Computed values

- YRh$_4$Ge$_2$ (space group Pnma): PBEsol resistivity at 300 K 75.0 μΩ cm